Simulation summary

- ordered AuIn0.5Al0.5S0.5Se1.5 [P1]: TASK optical transition energy (median) 6.171 eV
- ordered Si0.5Ge0.5 [P21], (2,2) superlattice: PBEsol optical transition energy (median) 2.323 eV
- ordered Mg2Zn0.5Hg0.5As2 [P3m1], (2,2) superlattice: r2SCAN optical transition energy (median) 3.562 eV
- KRhGeS4 [Imma], constrained to the AgRhGeS4 lattice: PBEsol optical transition energy (median) 4.138 eV
- ordered La2Se1.5S1.5 [P-1], (2,2) superlattice: TPSSh optical transition energy (median) 5.439 eV